| Crystal | Space group | Case | Theory | Remark | Formation energy (E$_{F}$ = E$_{g}$/2) [eV] |
|---|---|---|---|---|---|
| CsOH·3H2O | P21/c | Cs vacancy, in the growth that favours it most | r²SCAN+rVV10 with HSE06 band edges | further charges may be stable | 0.78 |
| wurtzite-stannite Cu2ZnGeS4 | Pmn21 | interstitial H, in the growth that favours it most | r²SCAN with HSE06 band edges | - | 1.91 |
| AgGaP$_{2}$Se$_{6}$ | #163 | S-for-Se substitution, under the most favorable growth conditions for the defect | r²SCAN+rVV10 with HSE06 band edges | - | 0.08 |
| YSbS3 | P21/m | interstitial S, in the growth that favours it most | r²SCAN+rVV10 with HSE06 band edges | further charges may be stable | 1.54 |
| 2H-WS$_{2}$ | #194 | P-for-S substitution, under the most favorable growth conditions for the defect | r²SCAN+rVV10 with HSE06 band edges | - | 0.53 |
| Ba$_{2}$WO$_{3}$F$_{4}$ | #9 | F self-interstitial, under the most favorable growth conditions for the defect | r²SCAN with HSE06 band edges | - | 1.83 |
| Ba$_{2}$HfSe$_{2}$S$_{2}$ | #139 | F-for-S substitution, under the most favorable growth conditions for the defect | r²SCAN+rVV10 with HSE06 band edges | - | -0.50 |
| YPS$_{4}$ | #142 | Y self-interstitial, under the most favorable growth conditions for the defect | r²SCAN with HSE06 band edges | further charges may be stable | 2.90 |
| La$_{2}$Ag$_{2}$O$_{2}$TeSe | #99 | missing La atom, 1a site (0, 0, 0.36), most favorable growth conditions for the defect | r²SCAN with HSE06 band edges | - | 0.83 |
| Pd$_{3}$P$_{2}$S$_{8}$ | #164 | F-for-S substitution, 2d site at (1/3, 2/3, 0.6), at the chemical potential limit minimizing the defect formation energy | r²SCAN+rVV10 with HSE06 band edges | - | 0.84 |
| stannite CuZn$_{2}$GaSe$_{4}$ | - | Mg-for-Ga substitution, under the most favorable growth conditions for the defect | r²SCAN with HSE06 band edges | - | 0.21 |
| MgO | - | Cu-for-Mg substitution, under the most favorable growth conditions for the defect | r²SCAN with HSE06 band edges | - | 0.66 |
| ordered ZnSe$_{0.25}$S$_{0.75}$ | #160 | missing S atom, 3a site (0, 0, 0.56), most favorable growth conditions for the defect | r²SCAN with HSE06 band edges | further charges may be stable | 2.14 |
| CuGaSeS | #24 | missing Se atom, under the most favorable growth conditions for the defect | r²SCAN with HSE06 band edges | - | 1.76 |
| ordered Mg$_{0.5}$Cd$_{0.25}$Zn$_{0.25}$S | #121 | missing Zn atom, under the most favorable growth conditions for the defect | r²SCAN with HSE06 band edges | further charges may be stable | 2.09 |
| Sr$_{2}$Zn$_{2}$As$_{3}$ | #12 | Se-for-As substitution, Wyckoff position 4i (0.35, 0, 0.71), at the chemical potential limit that most favours the defect | r²SCAN with HSE06 band edges | - | 1.34 |
| ZnAlON | #26 | missing Al atom, host decomposition products as atomic reservoirs | r²SCAN with HSE06 band edges | further charges may be stable | 5.14 |
| Sn(IO3)4 | P-1 | N on O's site, site 2i at 0.21 0.06 0.2, in equilibrium with the phases into which the crystal would decompose | r²SCAN+rVV10 with HSE06 band edges | - | 4.91 |
| Sb$_{4}$(P$_{2}$Se$_{6}$)$_{3}$ | #14 | O-for-Se substitution, Wyckoff 4e, fractional coordinates (0.43, 0.14, 0.38), defect formation energy minimized over allowed chemical potentials | r²SCAN+rVV10 with HSE06 band edges | further charges may be stable | 0.64 |
| zinc-blende GaAs | F-43m | interstitial O, in the growth that favours it most | r²SCAN with HSE06 band edges | further charges may be stable | 2.06 |
| monoclinic NaSbS$_{2}$ | - | Na-on-Sb antisite, under the most favorable growth conditions for the defect | r²SCAN with HSE06 band edges | further charges may be stable | -0.61 |
| La$_{2}$Ti$_{2}$SiO$_{9}$ | #12 | Mg-for-La substitution, Wyckoff position 4i (0.11, 0, 0.69), at the chemical potential limit that most favours the defect | r²SCAN with HSE06 band edges | further charges may be stable | 1.85 |
| SbAs3Se6 | P21/m | interstitial As, in the growth that favours it most | r²SCAN+rVV10 with HSE06 band edges | further charges may be stable | 0.98 |
| Mg$_{4}$SnSe$_{6}$ | #9 | Se-on-Sn antisite, under the most favorable growth conditions for the defect | r²SCAN+rVV10 with HSE06 band edges | - | 1.36 |